Simulation summary

Ba2SrAl2N4 in Pnna was studied in r2SCAN meta-GGA, where its calculated bandgap equals 2.34 eV.
ThAl₃ in P6₃/mmc, #194 was studied in r2SCAN meta-GGA, where its mean atoms-in-molecules (AIM) charge on Th equals 1.27 e and its mean atoms-in-molecules (AIM) charge on Al equals -0.42 e.
AgSe₂O₅ in C2/c, #15 (T = 300 K) was studied in r2SCAN+rVV10, where its median mean free path (MFP) of heat-conducting phonons equals 16 nm, its median group velocity v_g of the heat carriers equals 1.7 km s⁻¹ and its median relaxation time of heat-carrying phonons equals 8.5 ps.
RbAuC₂ in P4/mmm, #123 was studied in GGA-PBEsol, where its min. optical phonon freq. at Γ (imag. as negative) equals 28.61 cm⁻¹, its ε_∞ (isotropic average) equals 4.075, its long-wavelength refractive index n_∞ averaged over polarisation directions equals 2.019 and its birefringence (n_e − n_o) equals 0.928.
Within HSE06 hybrid DFT, Sr₂Ca₂MgCdP₄ in Cm, #8 is found to have a calculated bandgap of 1.83 eV.
Within HSE06+SOC, negative charge carriers (e⁻) in In₂AsP in P-4m2, #115 is found to have a peak thermoelectric power factor per relaxation time at 300 K of 0.90 ×10¹⁰ W/(m K² s), a peak thermoelectric power factor per relaxation time at 600 K of 2.5 ×10¹⁰ W/(m K² s) and a peak thermoelectric power factor per relaxation time at 900 K of 4.5 ×10¹⁰ W/(m K² s).
Within r2SCAN meta-GGA, K3ScMo3O12 in Pca21 is found to have a splitting of the top two valence bands of 0.00 eV.
Within r2SCAN+rVV10, C₁₈H₅BO₂NSClF₁₀(01-1) surface in P-1, #2 is found to have a γ_surf of 0.12 J m-2.
The (010) surface of Rb2Au2SeTe in Amm2 (10.5 Å film) was studied in DFT-LDA (remark: doubtful: it includes the strain energy of another functional's geometry), where its γ_surf equals 0.24 J m-2.
CsMgInAs₂ in C2/m, #12 was studied in r2SCAN+rVV10, where its splitting of the top two valence bands equals 0.00 eV.
Ag3InAl2Se6 in I-4 was studied in r2SCAN+rVV10 and r2SCAN, where its Froehlich coupling parameter of the electron polaron equals 0.359, its binding energy of the electron polaron equals 9.9 meV, its m*_pol (electron) equals 0.15 m_e, its hole–LO-phonon Fröhlich coupling α_h equals 0.804, its stabilisation energy of the hole polaron equals 22 meV and its effective LO phonon energy ħω_LO equals 27 meV.
InSc3N4 in R3m (+1.2% biaxial strain in the (0001) plane) was studied in GGA-PBEsol, where its electron effective mass m* equals 0.30 m_e.
Within r2SCAN+rVV10, monolayer SnS on PdBi2 is found to have an unrelaxed W_sep of 0.422 J m-2, a height of the monolayer above the substrate surface of 3.33 angstrom, a work function Φ of the contact of 3.84 eV and a shift of the vacuum level caused by the 2D overlayer of 0.0611 eV.
An Al self-interstitial in BaAl₄O₇ in Pnma, #62 was studied in r2SCAN with HSE06 band edges (remark: further charges may be stable), where its unpaired-electron count n_unp at a net charge of +3 equals 0.00, its unpaired-electron count n_unp at a net charge of +2 equals 1 and its unpaired-electron count n_unp at a net charge of +1 equals 0.00.
A N substitutional on Te in RhGeTe in Pbca, #61 (Δμ at the growth limit of lowest defect ΔH_f) was studied in r2SCAN with HSE06 band edges, where its defect formation energy at mid-gap equals 4.92 eV.
Within r2SCAN meta-GGA, a neutral O vacancy in BaAg2CuV2O8 in P-1 (site 2i at 0.27 0.15 0.11, O-rich) is found to have an E_f (unrelaxed) of 4.37 eV.
Within HSE06+SOC, wurtz-stannite Ag₂CdSnS₄ is found to have a Seebeck coefficient S_a of the undoped material at 900 K of -382 μV K⁻¹, an undoped b-axis Seebeck coefficient at 900 K of -718 μV K⁻¹ and an undoped c-axis Seebeck coefficient at 900 K of -667 μV K⁻¹.
Ra₂NpN₃ in Cmme, #67 was studied in r2SCAN shifted to the HSE06 gap, where its calculated offset of the absorption onset above the band gap equals 0.14 eV, its absorption threshold for vertical transitions at α = 10 μm⁻¹ equals 1.62 eV, its α at 589 nm (direct transitions only) equals 26 per μm and its ideal solar cell efficiency for a 0.5 μm thick absorber with direct absorption only equals 28.1 %.
Within r2SCAN meta-GGA, an interstitial O atom in TaV₂C₂ in R-3m, #166 is found to have a lattice volume expansion due to a single oxygen interstitial of 3.7 Å3 and a difference in total cell magnetic moment (with minus without one interstitial O atom) of 0.00 μB.
ZnPtCl₆ in C2, #5 was studied in r2SCAN+rVV10, where its volume equals 22.9 Å³ per atom.
Within r2SCAN meta-GGA, Ti₂W₃Si₄ in P2₁/c, #14 is found to have an ε_2^inter(0.5 eV) of 114, an ε_2^inter(0.75 eV) of 71, an ε_2^inter(1 eV) of 43, an ε_2^inter(1.25 eV) of 32, an ε_2^inter(1.5 eV) of 21 and an ε_2^inter(2 eV) of 15.
SmCu3Fe4O12 in Im-3 was studied in r2SCAN+U, where its compression modulus equals 210 GPa.
Within r2SCAN+rVV10, K₂ScHCl₆ in C2/m, #12 is found to have a normalized first moment of the occupied Cl 3p projected density of states about the VBM of -1.46 eV.
Within r2SCAN meta-GGA, Ca₂RhIr₄B₄ in Fmmm, #69 is found to have a second-order elastic constant C11 of 403 GPa, a second-order elastic constant C12 of 87.6 GPa, a second-order elastic constant C13 of 103 GPa, a second-order elastic constant C22 of 275 GPa, a second-order elastic constant C23 of 123 GPa and a second-order elastic constant C33 of 422 GPa.